AlCrTaO6 (P42nm) | r²SCAN+U | mean net atomic charge of Al from Bader analysis: 2.60 e | mean net atomic charge of Cr from Bader analysis: 2.12 e | mean net atomic charge of Ta from Bader analysis: 3.07 e | mean net atomic charge of O from Bader analysis: -1.30 e
InZn<sub>3</sub>Ag<sub>4</sub>Ba<sub>2</sub> (P-4m2) | DFT-r2SCAN | mean net atomic charge of Ba from Bader analysis: 1.28 e | mean net atomic charge of Ag from Bader analysis: -0.61 e | mean net atomic charge of Zn from Bader analysis: -0.03 e | mean net atomic charge of In from Bader analysis: -0.01 e
Ga<sub>2</sub>Ba<sub>3</sub>As<sub>4</sub> (C2/c) | r²SCAN+rVV10 | mean net atomic charge of Ba from Bader analysis: 1.34 e | mean net atomic charge of Ga from Bader analysis: 0.61 e | mean net atomic charge of As from Bader analysis: -1.31 e
Mn<sub>6</sub>LaAs<sub>4</sub> (P-6m2) | DFT-r2SCAN | mean net atomic charge of La from Bader analysis: 1.49 e | mean net atomic charge of Mn from Bader analysis: 0.66 e | mean net atomic charge of As from Bader analysis: -1.36 e